Computed values

r2SCAN+rVV10 run on C15H11Cl2NOS (P-1) finished: electron DOS effective mass = 4.8 m_0, conduction band effective density of states Nc at room temperature = 2.7e+20 cm⁻³, E_CB2 − E_CB1 = 0.04 eV, effective mass (holes) = 9.0 m_0, density of states effective mass of holes = 10 m_0, Nv at room temperature = 8e+20 cm⁻³